Computed values

Q: What does r²SCAN+rVV10 give for R32 Ni3Se2(10-11) on P42/mnm MgSb2O6(100) (remark: this method failed a lab check: work of separation)?
A: The work of separation is 0.675 J/m².

Q: What does r²SCAN+rVV10 give for Fm-3m KF(100) on Fddd Sc2S3(001)?
A: The work of separation is 0.678 J/m², the shortest distance across is 2.00 Å and the interface dipole is -2.53 eV.

Q: What does r²SCAN+rVV10 give for Ni₂In₃(0001) (P3̄m1) with an AuZn(111) (Pm3̄m) overlayer?
A: The work of separation is 2.61 J/m², the shortest distance across is 2.61 Å and the contact potential is 0.23 eV.

Task: estimate the r²SCAN+rVV10 result for the Zn(0001)/diamond-type C(111) interface (remark: this method failed its lab check).
Answer: work of separation 0.61 J/m², work of adhesion (at most twice the metal's surface energy) 0.61 J/m² and contact angle 87 degrees